Calculations on Ti7Bi in I4/mmm with DFT (r2SCAN) yield a K0 of 107 GPa.